DFT results

At the DFT (r2SCAN) level, L21 Ni2MgSb shows a net magnetic moment of 0.00 μB per formula unit.
According to DFT (r2SCAN), NiTa3H4 [#123] has a net magnetic moment of 0.00 μB per formula unit.
At the r2SCAN+rVV10 level, CsHSO4·H2O [P21] shows a net magnetic moment of 0.00 μB per formula unit.
At the DFT (r2SCAN) level, NaSrCu2F7 [C2/c] shows a net magnetic moment of 0.00 μB per formula unit.
At the r2SCAN+rVV10 level, BiLaOS2 [#11] shows a net magnetic moment of 0.00 μB per formula unit.
At the mBEEF level, Mo2CaO6 [#12] (remark: another spin order may be lower) shows a net magnetic moment of 2.00 μB per formula unit.
According to DFT (r2SCAN), Fe3GaC [R-3m] has a net magnetic moment of 0.00 μB per formula unit.
According to DFT (LDA), Au4Er [#87] (remark: other calculations of this phase find no net moment) has a net magnetic moment of 2.51 μB per formula unit.
According to hybrid DFT (HSE06), AlZnLuC2 [#156] has a net magnetic moment of 0.00 μB per formula unit.
At the r2SCAN+U+rVV10 level, MnNa3Cs3Cl8 [#166] shows a net magnetic moment of 5.00 μB per formula unit.
At the r2SCAN+U level, MnCa2O3 [#71] shows a net magnetic moment of 0.00 μB per formula unit.
According to DFT (r2SCAN), Fe5Ge [P-3m1] has a net magnetic moment of 12.86 μB per formula unit.